Computed values

TaNi2Ir (Cmcm); r2SCAN; second-order elastic constant C11: 460 GPa; second-order elastic constant C12: 201 GPa; second-order elastic constant C13: 185 GPa; second-order elastic constant C22: 437 GPa; second-order elastic constant C23: 155 GPa; second-order elastic constant C33: 485 GPa
SnP₂N₄ (Cmm2); r2SCAN; second-order elastic constant C44: 79.6 GPa; second-order elastic constant C55: 85.4 GPa; second-order elastic constant C66: 53.4 GPa
Tl₂VBr₂Cl₄ (C2/m); r2SCAN+U+rVV10; second-order elastic constant C46: 0.5 GPa
MgSiP₂ (magnesium silicon diphosphide) (Pna2₁); r2SCAN; second-order elastic constant C44: 39.0 GPa; second-order elastic constant C55: 27.6 GPa; second-order elastic constant C66: 44.0 GPa